First-principles data

Sb2O(SO4)2 [No. 92]; r²SCAN; S_vib(50 K) 38 J/(mol K); S_vib(100 K) 98 J/(mol K); S_vib(200 K) 198 J/(mol K); S_vib(298 K) 277 J/(mol K); S_vib(600 K) 454 J/(mol K); S_vib(1000 K) 604 J/(mol K)
CuGe2Se4 [No. 111]; r2SCAN+rVV10; energy above the convex hull 88 meV per atom; atomisation energy per atom 3.50 eV atom⁻¹; density of states at the Fermi level 0.34 per eV per atom; unrenormalized Sommerfeld coefficient γ0 5.60 mJ/(mol K²); density 5.22 g/cc
TlRaIO6 [No. 149]; r²SCAN; isochoric molar heat capacity at 50 K 51.3 J/(mol K); isochoric molar heat capacity at 100 K 89.1 J/(mol K); isochoric molar heat capacity at 200 K 143.1 J/(mol K); isochoric molar heat capacity at 298 K 175.5 J/(mol K); isochoric molar heat capacity at 600 K 208.8 J/(mol K); isochoric molar heat capacity at 1000 K 218.7 J/(mol K)
Ba2Au4Zn3Bi intermetallic [No. 115]; r²SCAN; energy above the convex hull 100 meV per atom; atomisation energy per atom 2.99 eV atom⁻¹; density of states at the Fermi level 0.46 per eV per atom; unrenormalized Sommerfeld coefficient γ0 10.9 mJ/(mol K²); density 10.09 g/cc; formation energy with SOC -0.538 eV atom⁻¹
CaNiBN [No. 129]; GGA-PBEsol; minimum optical phonon frequency ω_min at the Γ point (imaginary modes negative) 144.7 cm-1; linear CTE α_avg (300 K) 9.746 ppm/°C; Grüneisen parameter at 300 K 1.462; heat capacity Cp at 300 K 78.36 J/(mol K); standard entropy at 298.15 K 74.56 J/(mol K)
hafnium zirconium cobalt hydride (HfZrCo2H6) [No. 38]; r²SCAN; energy above the convex hull 0.0 meV per atom; atomisation energy per atom 3.97 eV atom⁻¹; density of states at the Fermi level 0.27 per eV per atom; unrenormalized Sommerfeld coefficient γ0 6.3 mJ/(mol K²); density 8.34 g/cc; formation energy with SOC -0.419 eV atom⁻¹
Fe2Pd3Pt intermetallic [No. 65]; r²SCAN; energy above the convex hull 37 meV per atom; atomisation energy per atom 4.73 eV atom⁻¹; density of states at the Fermi level 0.63 per eV per atom; unrenormalized Sommerfeld coefficient γ0 8.94 mJ/(mol K²); density 12.17 g/cc; formation energy with SOC -0.176 eV atom⁻¹
vanadium nitride (V4N3) [No. 139], (1 0 0) slab, 4.0 Å thick layer; PBEsol+DMFT; γ 11.389 mJ/(mol K²)
tantalum titanium carbide (Ta2TiC3) [No. 139]; GGA-PBEsol; minimum optical phonon frequency ω_min at the Γ point (imaginary modes negative) 141.3 cm-1; linear CTE α_avg (300 K) 5.183 ppm/°C; Grüneisen parameter at 300 K 1.760; heat capacity Cp at 300 K 109.50 J/(mol K); standard entropy at 298.15 K 109.38 J/(mol K)
rhombohedral molybdenum diboride; r2SCAN+DMFT at 600 K with a fixed double counting, paramagnetic; paramagnetic DMFT band gap 0.0 eV; DMFT mass renormalization 1.09; electronic specific heat coefficient γ per formula unit from dynamical mean-field theory 2.2 mJ/(mol K²); largest equal-time local moment ⟨m_z²⟩^(1/2) from dynamical mean-field theory (DMFT) 1.72 μ_B; largest dynamically screened local magnetic moment along a single axis in the paramagnetic phase (DMFT) 0.09 μ_B [experimental value: MoB2 (phase not stated): band gap = 0 eV (a metal, no gap), Sommerfeld coefficient = 3.39 mJ/(mol K²)]
V12ZnGa3 intermetallic [No. 47]; r²SCAN; energy above the convex hull 49 meV per atom; atomisation energy per atom 4.30 eV atom⁻¹; density of states at the Fermi level 1.02 per eV per atom; unrenormalized Sommerfeld coefficient γ0 38.4 mJ/(mol K²); density 6.83 g/cc
strontium copper iron oxide (Sr3CuFe2O9) [No. 164]; r2SCAN+U; energy above the convex hull 48 meV per atom; density of states at the Fermi level 0.31 per eV per atom; unrenormalized Sommerfeld coefficient γ0 11.1 mJ/(mol K²); density 5.71 g/cc
magnesium scandium sulfide (Mg5ScS6) [No. 12]; r²SCAN; energy above the convex hull 78 meV per atom; atomisation energy per atom 4.20 eV atom⁻¹; density of states at the Fermi level 0.10 per eV per atom; unrenormalized Sommerfeld coefficient γ0 2.8 mJ/(mol K²); density 2.78 g/cc
Sr2Ni2Zn3 [C2/m]; r²SCAN; energy above the convex hull 30 meV per atom; atomisation energy per atom 2.67 eV atom⁻¹; density of states at the Fermi level 0.51 per eV per atom; unrenormalized Sommerfeld coefficient γ0 8.47 mJ/(mol K²); density 5.82 g/cc
M'-type ytterbium orthotantalate (YbTaO4); r²SCAN; isochoric molar heat capacity at 50 K 19.8 J/(mol K); isochoric molar heat capacity at 100 K 49.8 J/(mol K); isochoric molar heat capacity at 200 K 91.2 J/(mol K); isochoric molar heat capacity at 298 K 114.0 J/(mol K); isochoric molar heat capacity at 600 K 138.0 J/(mol K); isochoric molar heat capacity at 1000 K 145.2 J/(mol K)
YMg2Pt2 intermetallic [No. 36]; r²SCAN; energy above the convex hull 71 meV per atom; atomisation energy per atom 4.69 eV atom⁻¹; density of states at the Fermi level 0.43 per eV per atom; unrenormalized Sommerfeld coefficient γ0 5.10 mJ/(mol K²); density 8.69 g/cc; formation energy with SOC -0.884 eV atom⁻¹
strontium titanium oxide (Sr2Ti2O5) [No. 12]; r2SCAN+U; energy above the convex hull 72 meV per atom; density of states at the Fermi level 0.11 per eV per atom; unrenormalized Sommerfeld coefficient γ0 2.25 mJ/(mol K²); density 4.76 g/cc
LaNi5Cu7 [Imm2]; r²SCAN; energy above the convex hull 43 meV per atom; atomisation energy per atom 4.25 eV atom⁻¹; density of states at the Fermi level 0.58 per eV per atom; unrenormalized Sommerfeld coefficient γ0 17.8 mJ/(mol K²); density 8.79 g/cc
hafnium zinc nitride (Hf3ZnN) [No. 12]; r²SCAN; energy above the convex hull 75 meV per atom; atomisation energy per atom 5.97 eV atom⁻¹; density of states at the Fermi level 0.30 per eV per atom; unrenormalized Sommerfeld coefficient γ0 3.50 mJ/(mol K²); density 12.4 g/cc; formation energy with SOC -0.905 eV atom⁻¹
bismuth americium oxide (BiAm3O3) [No. 12]; r²SCAN; energy above the convex hull 0.0 meV per atom; atomisation energy per atom 5.11 eV atom⁻¹; density of states at the Fermi level 0.62 per eV per atom; unrenormalized Sommerfeld coefficient γ0 10.29 mJ/(mol K²); density 11.31 g/cc; formation energy with SOC -2.645 eV atom⁻¹
FeB-type titanium monoboride (TiB); r²SCAN; minimum optical phonon frequency ω_min at the Γ point (imaginary modes negative) 253.3 cm-1; linear CTE α_avg (300 K) 5.781 ppm/°C; Grüneisen parameter at 300 K 1.327; heat capacity Cp at 300 K 36.08 J/(mol K); standard entropy at 298.15 K 27.48 J/(mol K) [experimental value: linear thermal expansion coefficient = 8.6 10⁻⁶/K, standard entropy = 30 J/(mol K) (298 K)]
HfIrCoIn intermetallic [No. 44]; PBEsol+DMFT; γ 24.728 mJ/(mol K²)
terbium manganese silicide (TbMn2Si2) [No. 139]; r²SCAN; heat capacity at constant pressure (T = 300 K) 116.0 J/(mol K); specific heat c at T = 300 K 0.357 J/(g K); Cel 2.0 J/(mol K)
Sr2OTe [No. 129]; GGA-PBEsol; standard entropy at 298.15 K 148.44 J/(mol K)